Calculated properties

Sr2Ni3CuSn4 [P-4m2, tetragonal] / r2SCAN / ε_1 at 633 nm -4.9 / imaginary relative permittivity (2nk) at 633 nm 9.8
Pd6GaAl2 [P4_2/mnm, tetragonal] / r2SCAN / ε_1 at 633 nm -7.0 / imaginary relative permittivity (2nk) at 633 nm 12
TaNiIrAl [F-43m, cubic] / r2SCAN / ε_1 at 633 nm 14 / imaginary relative permittivity (2nk) at 633 nm 26
CaPd6Ag6 [Immm] / r2SCAN / ε_1 at 633 nm -6.1 / imaginary relative permittivity (2nk) at 633 nm 13
Ac2AgOsO8 [P-1, triclinic] / r2SCAN / ε_1 at 633 nm 9.4 / imaginary relative permittivity (2nk) at 633 nm 7.2
Sc2NiAg [Fm-3m] / r2SCAN / ε_1 at 633 nm 2.1 / imaginary relative permittivity (2nk) at 633 nm 9.5
LaBi2O4Se [P4/mmm, tetragonal] / r2SCAN / ε_1 at 633 nm 4.8 / imaginary relative permittivity (2nk) at 633 nm 1.3
rock salt ScBi / r2SCAN+rVV10 / ε_1 at 633 nm 9.1 / imaginary relative permittivity (2nk) at 633 nm 18
NbRh [Pmma, orthorhombic] / r2SCAN / ε_1 at 633 nm -3.4 / imaginary relative permittivity (2nk) at 633 nm 30
YNiAl2 [Cmcm, orthorhombic] / r2SCAN / ε_1 at 633 nm -0.87 / imaginary relative permittivity (2nk) at 633 nm 19
Mg3In4Ga [I4/mmm, tetragonal] / r2SCAN / ε_1 at 633 nm -38 / imaginary relative permittivity (2nk) at 633 nm 20
La2Rh3PdSn4 [P-4m2, tetragonal] / r2SCAN / ε_1 at 633 nm -0.71 / imaginary relative permittivity (2nk) at 633 nm 12